DFT results

HSE06 gives the cesium copper bromide Cs3CuBr5 (Ibam, no. 72) a calculated direct band gap of 1.70 eV.
r²SCAN+U and HSE06 gives the nickel rhodium fluoride NiRhF6 (R-3, no. 148) a maximum polar-mode LO frequency ω_LO of 667 cm⁻¹.